First-principles data

formula, symmetry, theory, energy of the cheapest swap of two unlike atoms [eV]
CsScTeSe, "P6_3mc, no. 186", r2SCAN+rVV10, 3.71
Cr2Mn3Ga, P4/mmm, r²SCAN, -0.35
ScCu5, "F-43m, no. 216", r²SCAN, 1.77
Al3BC, "R3m, no. 160", r²SCAN, 5.05